Within r2SCAN+rVV10, cubic ScAl3(100) on top of rock-salt NdS(100) is found to have a work per unit area to separate the interface into two free surfaces of 1.99 J/m², a shortest interfacial contact distance of 2.64 Å and a V_CPD of 1.22 eV.